Calculated properties

monoclinic RhCa2SbO6 [#14], at 600 K / DFT-r2SCAN / lattice thermal conductivity 3.6 W/(m K) / isotopically pure lattice thermal conductivity 3.6 W/(m K) / lattice thermal conductivity in 100 nm grains 3.0 W/(m K) / lattice thermal diffusivity 1.1 mm²/s / isochoric heat capacity 3.29 MJ/(m³ K) / heat capacity weighted anharmonic linewidth percent of frequency 4.4
monoclinic VZrO4F [#12], at 300 K / DFT-r2SCAN / lattice thermal conductivity 2.8 W/(m K) / isotopically pure lattice thermal conductivity 2.8 W/(m K) / lattice thermal conductivity in 100 nm grains 2.5 W/(m K) / lattice thermal diffusivity 1.2 mm²/s / isochoric heat capacity 2.31 MJ/(m³ K) / heat capacity weighted anharmonic linewidth percent of frequency 4.9
CoAl2O4 [Fd-3m], at 300 K / r²SCAN+U / lattice thermal conductivity 31 W/(m K) / isotopically pure lattice thermal conductivity 31 W/(m K) / lattice thermal conductivity in 100 nm grains 16 W/(m K) / lattice thermal diffusivity 10 mm²/s / isochoric heat capacity 2.96 MJ/(m³ K) / heat capacity weighted anharmonic linewidth percent of frequency 0.77
rhombohedral CsZr2As3O12 [#167], at 300 K / DFT-r2SCAN / lattice thermal conductivity (a) 1.3 W/(m K) / lattice thermal conductivity (b) 1.3 W/(m K)
orthorhombic BiMgSr2Sb [#36], at 600 K / r²SCAN+rVV10 / lattice thermal conductivity 0.81 W/(m K) / isotopically pure lattice thermal conductivity 0.81 W/(m K) / lattice thermal conductivity in 100 nm grains 0.67 W/(m K) / lattice thermal diffusivity 0.68 mm²/s / isochoric heat capacity 1.20 MJ/(m³ K) / heat capacity weighted anharmonic linewidth percent of frequency 4.3
Ag2CdGeS4 [I-42m], at 300 K / DFT-r2SCAN / lattice thermal conductivity (a) 0.72 W/(m K) / lattice thermal conductivity (b) 0.72 W/(m K) / lattice thermal conductivity (c) 0.48 W/(m K)
La4Zr3O12 [P-1], at 300 K / DFT-r2SCAN / lattice thermal conductivity 4.5 W/(m K) / isotopically pure lattice thermal conductivity 4.5 W/(m K) / lattice thermal conductivity in 100 nm grains 3.1 W/(m K) / lattice thermal diffusivity 2.0 mm²/s / isochoric heat capacity 2.26 MJ/(m³ K) / heat capacity weighted anharmonic linewidth percent of frequency 2.6
orthorhombic ordered BaTe0.25Se0.75 [#47], at 300 K / r²SCAN+rVV10 / lattice thermal conductivity 4.7 W/(m K) / isotopically pure lattice thermal conductivity 4.7 W/(m K) / lattice thermal conductivity in 100 nm grains 3.1 W/(m K) / lattice thermal diffusivity 4.4 mm²/s / isochoric heat capacity 1.07 MJ/(m³ K) / heat capacity weighted anharmonic linewidth percent of frequency 1.3
tetragonal ZnAg2SiTe4 [#82], at 300 K / r²SCAN+rVV10 / lattice thermal conductivity (a) 1.1 W/(m K) / lattice thermal conductivity (b) 1.1 W/(m K) / lattice thermal conductivity (c) 1.0 W/(m K)
cubic NbAu3Te4 [#215], at 300 K / r²SCAN+rVV10 / lattice thermal conductivity 2.8 W/(m K) / isotopically pure lattice thermal conductivity 2.8 W/(m K) / lattice thermal conductivity in 100 nm grains 1.2 W/(m K) / lattice thermal diffusivity 2.1 mm²/s / isochoric heat capacity 1.34 MJ/(m³ K) / heat capacity weighted anharmonic linewidth percent of frequency 2.7
tetragonal In2CuPS2 [#119], at 600 K / DFT-r2SCAN / lattice thermal conductivity (a) 3.6 W/(m K) / lattice thermal conductivity (b) 3.6 W/(m K) / lattice thermal conductivity (c) 2.8 W/(m K)
orthorhombic Fe3CaO5 [#63], at 600 K / r²SCAN+U / lattice thermal conductivity (a) 3.7 W/(m K) / lattice thermal conductivity (b) 2.8 W/(m K) / lattice thermal conductivity (c) 2.7 W/(m K)
monoclinic PuNa5O6 [#12], at 300 K / DFT-r2SCAN / lattice thermal conductivity 2.5 W/(m K) / isotopically pure lattice thermal conductivity 2.5 W/(m K) / lattice thermal conductivity in 100 nm grains 2.0 W/(m K) / lattice thermal diffusivity 0.93 mm²/s / isochoric heat capacity 2.71 MJ/(m³ K) / heat capacity weighted anharmonic linewidth percent of frequency 5.3
YCu2ScTe4 [P2/m], at 300 K / r²SCAN+rVV10 / lattice thermal conductivity (a) 1.4 W/(m K) / lattice thermal conductivity (b) 2.5 W/(m K) / lattice thermal conductivity (c) 1.6 W/(m K)
SrAu2O4 [I41/a], at 600 K / DFT-r2SCAN / lattice thermal conductivity 6.9 W/(m K) / isotopically pure lattice thermal conductivity 6.9 W/(m K) / lattice thermal conductivity in 100 nm grains 4.7 W/(m K) / lattice thermal diffusivity 2.5 mm²/s / isochoric heat capacity 2.76 MJ/(m³ K) / heat capacity weighted anharmonic linewidth percent of frequency 2.1
orthorhombic ZnCaSrSbP [#36], at 600 K / r²SCAN+rVV10 / lattice thermal conductivity 0.92 W/(m K) / isotopically pure lattice thermal conductivity 0.92 W/(m K) / lattice thermal conductivity in 100 nm grains 0.76 W/(m K) / lattice thermal diffusivity 0.61 mm²/s / isochoric heat capacity 1.51 MJ/(m³ K) / heat capacity weighted anharmonic linewidth percent of frequency 4.9